Computed values

Task: estimate the r²SCAN+rVV10 result for SiOCl2 (No. 2).
Answer: formation energy relative to the convex hull 16 meV/atom, cohesive energy (E_coh) 4.64 eV atom⁻¹ and D_calc 2.14 g/cm^3

Task: estimate the r²SCAN+rVV10 result for ordered Hg0.5Cd0.5Se (No. 8).
Answer: formation energy relative to the convex hull 17 meV/atom, cohesive energy (E_coh) 2.34 eV atom⁻¹, D_calc 6.81 g/cm^3 and ΔEf with SOC -0.479 eV atom⁻¹

Q: What does r²SCAN+rVV10 give for Pb5Sn3Br16 (No. 8)?
A: The formation energy relative to the convex hull is 53 meV/atom, the cohesive energy (E_coh) is 2.99 eV atom⁻¹, the D_calc is 5.10 g/cm^3 and the ΔEf with SOC is -0.855 eV atom⁻¹.

Task: estimate the r²SCAN+rVV10 result for LiCdScBr6 (No. 163).
Answer: formation energy relative to the convex hull 32 meV/atom, cohesive energy (E_coh) 3.36 eV atom⁻¹ and D_calc 4.38 g/cm^3

Task: estimate the r²SCAN+U result for CuAt2O6 (No. 4).
Answer: formation energy relative to the convex hull 0.0 meV/atom, D_calc 7.66 g/cm^3 and ΔEf with SOC -0.412 eV atom⁻¹

Task: estimate the r²SCAN+rVV10 result for NaPmTe2 (No. 166) (remark: 4f levels left out).
Answer: formation energy relative to the convex hull 0.0 meV/atom, D_calc 5.42 g/cm^3 and ΔEf with SOC -1.567 eV atom⁻¹

Task: estimate the r2SCAN meta-GGA result for Li7PaSe6 (No. 146).
Answer: formation energy relative to the convex hull 19 meV/atom, cohesive energy (E_coh) 3.79 eV atom⁻¹, D_calc 4.14 g/cm^3 and ΔEf with SOC -1.468 eV atom⁻¹

Q: What does r2SCAN meta-GGA give for LiSmS2 (R-3m) (remark: 4f levels left out)?
A: The formation energy relative to the convex hull is 0.0 meV/atom and the D_calc is 4.28 g/cm^3.

Task: estimate the r²SCAN+U result for Rb2UCl5 (No. 62).
Answer: formation energy relative to the convex hull 0.0 meV/atom and D_calc 3.97 g/cm^3

Q: What does r²SCAN+rVV10 give for C5H12ClN (No. 14)?
A: The formation energy relative to the convex hull is 97 meV/atom, the cohesive energy (E_coh) is 4.09 eV atom⁻¹ and the D_calc is 1.22 g/cm^3.

Measurements on YCuSe2 (trigonal, P-3) find a density of 5.57 g/cm³ (X-ray).
Q: What does r2SCAN meta-GGA give for YCuSe2 (No. 1)?
A: The formation energy relative to the convex hull is 80 meV/atom, the cohesive energy (E_coh) is 4.62 eV atom⁻¹ and the D_calc is 5.35 g/cm^3.

Task: estimate the r²SCAN+rVV10 result for CePdCl6 (P-1).
Answer: formation energy relative to the convex hull 91 meV/atom, cohesive energy (E_coh) 3.70 eV atom⁻¹ and D_calc 3.67 g/cm^3

Q: What does r²SCAN+rVV10 give for NiGeS3 (No. 38)?
A: The formation energy relative to the convex hull is 124 meV/atom, the cohesive energy (E_coh) is 3.96 eV atom⁻¹ and the D_calc is 3.03 g/cm^3.

Q: What does r2SCAN meta-GGA give for Zr2Ru3Bi2 (No. 160)?
A: The formation energy relative to the convex hull is 31 meV/atom, the cohesive energy (E_coh) is 5.36 eV atom⁻¹, the D_calc is 11.1 g/cm^3 and the ΔEf with SOC is -0.329 eV atom⁻¹.

Q: What does r2SCAN meta-GGA give for K4O(NO2)2 (Ccce)?
A: The formation energy relative to the convex hull is 42 meV/atom, the cohesive energy (E_coh) is 3.51 eV atom⁻¹ and the D_calc is 2.11 g/cm^3.

Q: What does r²SCAN+rVV10 give for Cs2YGaI6 (No. 225)?
A: The formation energy relative to the convex hull is 57 meV/atom, the cohesive energy (E_coh) is 3.20 eV atom⁻¹, the D_calc is 4.32 g/cm^3 and the ΔEf with SOC is -1.416 eV atom⁻¹.

Task: estimate the r²SCAN+rVV10 result for Ag2CuPuCl8 (No. 2).
Answer: formation energy relative to the convex hull 35 meV/atom, cohesive energy (E_coh) 3.34 eV atom⁻¹, D_calc 4.67 g/cm^3 and ΔEf with SOC -1.295 eV atom⁻¹

Q: What does r2SCAN meta-GGA give for Cs3Cd2SnF9 (No. 164)?
A: The formation energy relative to the convex hull is 44 meV/atom, the cohesive energy (E_coh) is 3.70 eV atom⁻¹, the D_calc is 5.33 g/cm^3 and the ΔEf with SOC is -2.677 eV atom⁻¹.

Q: What does r²SCAN+rVV10 give for C16H12CdO5 (No. 13)?
A: The formation energy relative to the convex hull is 156 meV/atom, the cohesive energy (E_coh) is 5.25 eV atom⁻¹ and the D_calc is 2.01 g/cm^3.

Q: What does r2SCAN meta-GGA give for Ho5ErN6 (No. 12) (remark: 4f levels left out)?
A: The formation energy relative to the convex hull is 2 meV/atom and the D_calc is 10.47 g/cm^3.

Task: estimate the r2SCAN meta-GGA result for Na5SiAs3 (No. 14).
Answer: formation energy relative to the convex hull 0.0 meV/atom, cohesive energy (E_coh) 2.63 eV atom⁻¹ and D_calc 2.99 g/cm^3

Task: estimate the r²SCAN+rVV10 result for IrSbBr6 (No. 5).
Answer: formation energy relative to the convex hull 41 meV/atom, cohesive energy (E_coh) 2.89 eV atom⁻¹, D_calc 5.46 g/cm^3 and ΔEf with SOC -0.479 eV atom⁻¹

Q: What does r2SCAN meta-GGA give for Sr5Cu2 (No. 15)?
A: The formation energy relative to the convex hull is 66 meV/atom, the cohesive energy (E_coh) is 2.37 eV atom⁻¹ and the D_calc is 3.43 g/cm^3.

Q: What does r2SCAN meta-GGA give for Ca3Ga3SbSi2O14 (No. 150)?
A: The formation energy relative to the convex hull is 0.0 meV/atom, the cohesive energy (E_coh) is 5.58 eV atom⁻¹, the D_calc is 4.28 g/cm^3 and the ΔEf with SOC is -2.686 eV atom⁻¹.

Task: estimate the r2SCAN meta-GGA result for MgTa2Rh3Sb3 (Cc).
Answer: formation energy relative to the convex hull 0.0 meV/atom, cohesive energy (E_coh) 5.28 eV atom⁻¹, D_calc 9.96 g/cm^3 and ΔEf with SOC -0.656 eV atom⁻¹

Task: estimate the r²SCAN+rVV10 result for SrAl2Br8 (No. 13).
Answer: formation energy relative to the convex hull 0.0 meV/atom, cohesive energy (E_coh) 3.53 eV atom⁻¹ and D_calc 3.64 g/cm^3

Q: What does r²SCAN+rVV10 give for NpSe2Br2 (No. 12)?
A: The formation energy relative to the convex hull is 49 meV/atom, the cohesive energy (E_coh) is 3.98 eV atom⁻¹, the D_calc is 6.00 g/cm^3 and the ΔEf with SOC is -1.310 eV atom⁻¹.

Task: estimate the r²SCAN+U result for ZnMnP2O7 (No. 14).
Answer: formation energy relative to the convex hull 0.0 meV/atom and D_calc 3.90 g/cm^3

Q: What does r2SCAN meta-GGA give for Zn4B2O7 (No. 5)?
A: The formation energy relative to the convex hull is 120 meV/atom, the cohesive energy (E_coh) is 4.85 eV atom⁻¹ and the D_calc is 3.89 g/cm^3.

Q: What does r2SCAN meta-GGA give for BaSrCaWO6 (Cm)?
A: The formation energy relative to the convex hull is 14 meV/atom, the cohesive energy (E_coh) is 6.14 eV atom⁻¹, the D_calc is 6.29 g/cm^3 and the ΔEf with SOC is -3.047 eV atom⁻¹.

Q: What does r²SCAN+rVV10 give for Ba2CaGaTe5 (No. 36)?
A: The formation energy relative to the convex hull is 87 meV/atom, the cohesive energy (E_coh) is 3.88 eV atom⁻¹, the D_calc is 5.33 g/cm^3 and the ΔEf with SOC is -1.410 eV atom⁻¹.

As measured, PuPO4 (P21/c) has a density of 7.55 g/cm³ (monoclinic).
Q: What does r2SCAN meta-GGA give for PuPO4 (No. 14)?
A: The formation energy relative to the convex hull is 0.0 meV/atom, the cohesive energy (E_coh) is 6.10 eV atom⁻¹, the D_calc is 7.62 g/cm^3 and the ΔEf with SOC is -3.075 eV atom⁻¹.